Simulation summary

## SnSrBa2O (space group Imma)
r²SCAN+rVV10 results
incompressibility: 44 GPa

## TiCrC2 (space group P63/mmc)
r²SCAN results
incompressibility: 259 GPa

## NiAs2O4 (space group P4_2/mbc)
r²SCAN+U+rVV10 results
incompressibility: 77 GPa

## Hf2Ru12P7 (space group P-6)
r²SCAN results
incompressibility: 261 GPa

## In4CoSc5 (space group P4/mmm)
r²SCAN results
incompressibility: 76 GPa

## kagome-staircase nickel orthovanadate
LAK results
incompressibility: 140 GPa
lab value: bulk modulus 139 GPa (kagome staircase, orthorhombic, 298 K, third-order Birch-Murnaghan fit, hydrostatic data up to 7.6 GPa, synchrotron powder XRD)

## Li3AsSe3S (space group Cm)
PET-MAD-S 1.6 (machine-learned potential) results
incompressibility: 29 GPa

## Ni4ZrMg (space group F-43m)
PBEsol results
incompressibility: 169 GPa

## GaCuSeTe (space group R3m)
PET-OMat-S (machine-learned potential) results
incompressibility: 50 GPa

## Pd6NiTa (space group I4/mmm)
r²SCAN results
incompressibility: 199 GPa

## CuTi4 (space group I4/mmm)
PBEsol results
incompressibility: 123 GPa

## CoPtGe2 (space group P21/m)
r²SCAN results
incompressibility: 170 GPa

## olivine-type MgLiAsO4
r²SCAN results
incompressibility: 88 GPa

## AlGaIr2Fe2Zr2 (space group P-4m2)
r²SCAN results
incompressibility: 172 GPa

## BaSr2F6 (space group I4/mmm)
r²SCAN results
incompressibility: 69 GPa

## GaInZnSeS2Te (space group P1)
PET-OMAD-S+D3(BJ) (machine-learned potential) results
incompressibility: 43 GPa

## Au2Mn2OS3 (space group P-6m2)
r²SCAN results
incompressibility: 85 GPa

## AlPd8Si2 (space group C2/m)
r²SCAN results
incompressibility: 171 GPa

## CdPb6Te7 (space group R-3)
r²SCAN+rVV10 results
incompressibility: 46 GPa

## RhNi8Y3 (space group R-3m)
r²SCAN results
incompressibility: 147 GPa

## Y3InTe6 (space group R3)
r²SCAN results
incompressibility: 46 GPa

## ZrRh2Pd (space group P4/mmm)
PBEsol results
incompressibility: 223 GPa

## CuPtAsO (space group P4/nmm)
PET-OMAD-S (machine-learned potential) results
incompressibility: 88 GPa

## ZrScP (space group P4/nmm)
MACE-MPA-0 (machine-learned potential) results
incompressibility: 109 GPa

## Ga3Ni2Li2 (space group R-3m)
r²SCAN results
incompressibility: 90 GPa

## CsGeF3 (space group R3c)
SevenNet-0 (machine-learned potential) results
incompressibility: 12 GPa

## Hf5N2 (space group R-3m)
r²SCAN results
incompressibility: 169 GPa

## Mn5P2Te2 (space group P-3m1)
r²SCAN results
incompressibility: 59 GPa

## indium metaphosphate (InP3O9) (space group Cc)
r²SCAN results
incompressibility: 50 GPa

## alpha-LiAB
r²SCAN+rVV10 results
incompressibility: 21 GPa

## Au2TiHf (space group P4mm)
PBEsol results
incompressibility: 159 GPa

## SrO3 (space group Aea2)
PBEsol results
incompressibility: 63 GPa